Calculated properties

| Formula | Space group | Case | Functional | Remark | Result | measured |
|---|---|---|---|---|---|---|
| monolayer SnS2 on AuIn2(111) | - | - | r²SCAN+rVV10 | - | Wad (unrelaxed) 0.643 J m-2; vertical separation dz at the interface 2.382 Å; WF of the contact 4.231 eV; ΔE_vac on adding the sheet 0.913 eV | - |
| MgGa2TeO6 | C2/c | electrons | HSE06 + spin-orbit coupling | - | S (900 K, doping 1e+18 cm⁻³) -664 μV K⁻¹; S (900 K, doping 1e+19 cm⁻³) -465 μV K⁻¹; S (900 K, doping 1e+20 cm⁻³) -270 μV K⁻¹; S (900 K, doping 1e+21 cm⁻³) -94 μV K⁻¹ | - |
| MgGa2Te4 | R-3m | - | r²SCAN+D3(BJ) | - | electron effective mass m* 0.10 m_0 | - |
| CaPuF6 | R-3m, rhombohedral | - | r²SCAN+U | - | magnetization 0.27 T | - |
| Li3NpS3 | R-3, rhombohedral | - | DFT (r2SCAN) | - | formation enthalpy -1.7 eV/atom | - |
| polar orthorhombic HfO2 | - | vanadium interstitial migration, q=+5 | hybrid DFT (HSE06) | - | [0 0 1] migration barrier 2.18 eV | - |
| Co2Ge | P4/nmm, tetragonal | In_Ge, 1 out of 8 | DFT (r2SCAN) | - | density of electronic states g(E) within roughly 0.4 eV on either side of the Fermi level 0.773 states/eV per atom; degree of spin polarisation around EF -44.41 %; M_tot per cell 21.94 μB; highest spin moment of any atom 1.601 μB | - |
| YScP2 | R-3m, rhombohedral | - | DFT (r2SCAN) | - | Bader volume averaged over Y sites 14.7 Å³; Bader volume averaged over Sc sites 10.8 Å³; Bader volume averaged over P sites 28.9 Å³ | - |
| Mg2NiPdAs2 | Ibam, orthorhombic | - | hybrid DFT (HSE06) | - | calculated band gap Eg 0.0 eV | - |
| Fe3Al2Si3 | P-1 | electrons | r²SCAN + spin-orbit coupling | The undoped crystal's own electrons and holes change the coefficient by 10 μV/K or more up to 10¹⁸ per cm³ at 300 K, up to 10²⁰ at 600 K and up to 10²¹ at 900 K, and the second set's often at heavier doping and lower temperature too. Those values, of which some even have their sign reversed, hang on the gap, and on giving electrons and holes the same relaxation time. HSE06 gives these bands a gap of 1.00 eV | maximum power factor divided by relaxation time at 300 K 17 ×10¹⁰ W/(m K² s); maximum power factor divided by relaxation time at 600 K 24 ×10¹⁰ W/(m K² s); maximum power factor divided by relaxation time at 900 K 26 ×10¹⁰ W/(m K² s) | - |
| La3PSe2 | C2/m, monoclinic | - | r²SCAN+rVV10 | - | La 5d orbital occupancy per atom 2.0; La 4f orbital occupancy per atom 0.2; EF-referenced center of mass of the occupied La 4f partial DOS -2.43 eV; P 3p orbital occupancy per atom 3.7; EF-referenced center of mass of the occupied P 3p partial DOS -2.74 eV; Se 4p orbital occupancy per atom 4.5 | - |
| C8H12MnN10O2 | Cc, monoclinic | - | r²SCAN+rVV10 | - | principal EFG component Vzz at the Mn site -3.32 ×10²¹ V/m²; asymmetry parameter η of the Mn EFG tensor 0.61; size of the Mn NMR quadrupolar coupling CQ 26.5 MHz; highest Mn NQR frequency 7.47 MHz | - |
| Bi3InS6 | R3m, rhombohedral | - | derived from AMSET without the carriers' screening of phonons (r²SCAN's bands fitted to HSE06's, with spin-orbit coupling), and from the phonons' Boltzmann equation (r²SCAN+rVV10) | - | peak p-type ZT at 600 K with the lattice thermal conductivity scaled from 300 K 0.156 | - |
| MnP-type PdSi | - | 300 K | DFT (r2SCAN) | - | frequency below which phonons contribute 50% of κL 63 cm-1; frequency below which phonons contribute 90% of κL 149 cm-1 | - |
| Pt2Ge3 | Pnma, orthorhombic | - | DFT (r2SCAN) | - | √⟨v_F²⟩ 6.80 10⁵ m/s; plasma frequency for light polarized along a 2.04 eV; Drude plasma frequency for E ∥ b 4.89 eV; ωp,c 4.02 eV | - |
| sulvanite-type Cu3VTe4 | P-43m, cubic | - | DFT-PBEsol | - | arithmetic mean of the Voigt and Reuss shear moduli 20.38 GPa; Hill-averaged Young's modulus 51.16 GPa; c11 62.88 GPa; c12 20.80 GPa; c44 19.95 GPa; Poisson's ratio from the Hill-averaged bulk and shear moduli 0.255 | - |
| La3As5O12 | I-43m, cubic | - | DFT (r2SCAN) | - | La 5d orbital occupancy per atom 1.1; normalized first moment of the occupied La 5d projected density of states about the VBM -3.62 eV; La 4f orbital occupancy per atom 0.2; normalized first moment of the occupied La 4f projected density of states about the VBM -2.69 eV; As 4s orbital occupancy per atom 1.4; normalized first moment of the occupied As 4s projected density of states about the VBM -7.28 eV | - |
| LiFeSiO4 | Pc, monoclinic | - | r²SCAN+U | - | mean Bader effective charge QB of Li 0.90 e; mean Bader effective charge QB of Fe 1.89 e; mean Bader effective charge QB of Si 3.31 e; mean Bader effective charge QB of O -1.52 e | - |
| LaGaAl | Pnma, orthorhombic | - | DFT (r2SCAN) | - | N_5d(EF) of La in states/(eV·La atom) 0.94; N_4f(EF) of La in states/(eV·La atom) 0.073; N_4s(EF) of Ga in states/(eV·Ga atom) 0.030; N_4p(EF) of Ga in states/(eV·Ga atom) 0.23; N_3p(EF) of Al in states/(eV·Al atom) 0.23 | - |
| Fe2SiO4 | Pnma | - | r²SCAN+D3 | D3 may have made this false | Fe spin moment 3.42 μB | ordered moment 3.88 μB (fayalite, for Fe, 10 K, M1 site, canted, neutron diffraction) |
| NaNi3O6 | C2/m, monoclinic | - | harmonic phonons (r²SCAN, with PBEsol+U's Born charges) | - | zero-point energy (r2SCAN) 78.2 meV per atom; maximum phonon wavenumber at the r2SCAN level 679 cm-1; lowest r2SCAN phonon frequency at zone-boundary points q = G/2 (negative if imaginary) 35 cm-1; ratio of the frequencies just above and just below the lowest phonon gap in r2SCAN (1 for a gapless spectrum) 1.02; volumetric heat capacity at 298 K in the harmonic approximation (r2SCAN) 2.538 MJ/(m³·K) | - |
| NbPd2 | I4/mmm, tetragonal | - | DFT (r2SCAN) | - | bulk modulus B0 209 GPa | - |
| SrCuSn2Si | I4mm | - | MS1 | - | V/N 23 Å³ per atom | - |
| Cs4Rb2O | P21/m, monoclinic | (110) surface | DFT (r2SCAN) | - | electron work function 1.8 eV | - |